First-principles data

Crystal; Space group; System; lab value; Theory; Remark; Result
InNbO4; P2/c; interstitial O; -; hybrid DFT (HSE06); -; "transition level above valence band (+2/+1) 1.12 eV; transition level below conduction band (+2/+1) 3.75 eV; transition level above valence band (+1/0) 1.28 eV; transition level below conduction band (+1/0) 3.59 eV; transition level above valence band (0/-2) 2.88 eV; transition level below conduction band (0/-2) 2.00 eV"
monoclinic ZnGa3Sn; #11; -; -; DFT (r2SCAN); -; states at Fermi level with spin-orbit coupling 0.33 per eV per atom
cubic HfTiMn4; #216; -; -; PET-OMat-S (machine-learned potential); without LO-TO splitting; top optical phonon 341 cm-1
wurtzite HgTe; P63mc; -; HgTe (phase not stated): band gap = 0.0 eV (zero-gap material); r2SCAN+rVV10; -; calculated band gap 0.0 eV
orthorhombic TiMoZnAl; #47; in the TiMoAuAl lattice; -; DFT (PBEsol); -; "density of states within about 0.2 eV of the Fermi level 0.538 states/eV per atom; mean Fermi velocity 4.163 10⁵ m/s; Drude plasma energy (mean over directions) 4.561 eV; resistivity times mean free path, ρλ (mean over directions) 11.99 10⁻¹⁶ Ω m²"
monoclinic BeSiAsP; #9; -; -; HSE06 + spin-orbit coupling; -; undoped Seebeck coefficient with scattering by density of states (900 K) -120 μV/K
amorphous HfO2–ZrO2 (54 mol% HfO2, 46 mol% ZrO2); -; -; -; r2SCAN+rVV10; a learned potential made the glass; density 7.57 g/cm³
triclinic C16H14S2; #2; -; -; r2SCAN+rVV10 shifted to the HSE06 gap; -; "onset of direct absorption at 1 per μm 4.25 eV; calculated onset above band gap 0.03 eV; onset of direct absorption at 10 per μm 5.85 eV; direct absorption at 589 nm 0.00 per μm; efficiency of an ideal solar cell 0.5 μm thick by direct absorption 0.0 %"
tetragonal WCo3Al2(110) surface; #123; 7.7 Å thick film; -; optPBE-vdW; -; work function 4.9 eV
tetragonal Au2CdZn; #123; -; -; DFT (LDA); without LO-TO splitting; top optical phonon 173 cm-1
orthorhombic H5BNCl; #36; -; -; r2SCAN+rVV10; -; "field gradient Vzz (N) -2.66 ×10²¹ V/m²; field gradient's asymmetry (N) 0.06; quadrupole coupling size (N) 1.31 MHz; highest NQR line (N) 1.01 MHz; field gradient Vzz (B) -2.26 ×10²¹ V/m²; field gradient's asymmetry (B) 0.97"
Cs2BiSbS4; R3m; 1 + 1 superlattice; -; PET-OMAD-S (machine-learned potential); -; "elastic constant C44 20.17 GPa; Poisson's ratio (Hill average) 0.288; longitudinal speed of sound in a polycrystal 3.501 km/s; transverse speed of sound in a polycrystal 1.911 km/s; elastic Debye temperature 206.7 K"
orthorhombic Ba3ZrTi2O9; #25; pressure: 3 GPa; -; rigid-ion Morse (force field); doubtful; volume 13 Å³/atom
orthorhombic Ni3O4; #65; T/K = 300; -; r2SCAN+U; -; "median speed (heat carriers along the best direction) 3.0 km/s; median lifetime (heat carriers along the best direction) 9.9 ps"
B2CSe; I-42d; -; -; LAK; -; volume 10 Å³/atom
InGaP (50% In)/Hg0.4375Zn0.5625S0.9375Te0.0625 interface (substrate: Ge(110)); -; -; -; HSE06 + spin-orbit coupling; this method failed a lab check: barrier for electrons; electron barrier from the first layer into the second -0.841 eV
trigonal Mg2VI6; #162; two-dimensional crystal, layer count 2; -; PBEsol+DMFT; -; calculated band gap 2.7 eV
HfRh3–Ga2AsSb (110) interface; -; -; -; r2SCAN with HSE06 band edges; this method failed its lab check; "electron barrier 0.13 eV; hole barrier 0.28 eV"
ZnMnScS4; Imma; at 600 K; -; DFT (r2SCAN); -; "median free path (heat carriers) 25 nm; median speed (heat carriers) 3.1 km/s; median lifetime (heat carriers) 9.0 ps"
tetragonal HfTi2Pt9; #123; -; -; DFT (r2SCAN); -; energy of formation -1.0 eV/atom
tetragonal Ti2CoGa2; #141; -; -; DFT (r2SCAN); -; "absorption of a small sphere in water (400 to 700 nm) 11 μm²/μm³; absorption of a small sphere in water (700 to 1350 nm) 3.0 μm²/μm³"
tetragonal BeCN2; #122; Si_N defect; -; r2SCAN with HSE06 band edges; -; "transition level above valence band (+3/+2) 2.10 eV; transition level below conduction band (+3/+2) 3.70 eV; transition level above valence band (0/-1) 3.92 eV; transition level below conduction band (0/-1) 1.89 eV"
orthorhombic CaLa3Pt2; #26; neutral La_Ca defect, cell size N_atoms = 24; -; DFT (r2SCAN); -; "mean outward shift of the defect site's first shell of neighbours -0.079 Å; largest shift of a host atom 0.143 Å"
calcium titanate-type MgAl2O4; -; -; -; DFT (r2SCAN); -; highest polar longitudinal frequency 872 cm-1
monoclinic CsVHP3O10; #15; -; -; r2SCAN+U; -; mean spins with what they induce (V) 2 μB
Sr3(BO3)As; P63/mmc; (0001) surface, ending in half a plane of As over Sr; -; DFT (r2SCAN); -; outer atoms move out from slab middle (As) -0.24 Å
NiB (110) (Cmcm) on a KHoS2 (10-14) (R-3m) substrate; -; -; -; r2SCAN+rVV10; this method failed a lab check: work of separation; work of separation 1.72 J/m²
triclinic Ag3Cr(NH3)6(CN)6·2H2O; #2; -; -; r2SCAN+rVV10; -; "mean phonon frequency (Ag) 88 cm-1; mean phonon frequency (Cr) 297 cm-1; mean phonon frequency (C) 623 cm-1; mean phonon frequency (O) 336 cm-1; mean phonon frequency (N) 546 cm-1; mean phonon frequency (H) 1719 cm-1"
triclinic PbCu2TeO6; #1; -; -; hybrid DFT (HSE06); -; calculated band gap 2.8 eV
tetragonal LaY2Pd; #123; -; -; DFT (r2SCAN); -; "mean Bader charge (La) -0.22 e; mean Bader charge (Y) 1.12 e; mean Bader charge (Pd) -2.02 e"
Y6P2NS3; C2/m; -; -; DFT (r2SCAN); -; resistivity times mean free path along worst axis 27.5 ×10⁻¹⁶ Ω m²
monoclinic SnIr3Te5; #10; -; -; DFT (r2SCAN); -; states at the Fermi level 0.40 per eV per atom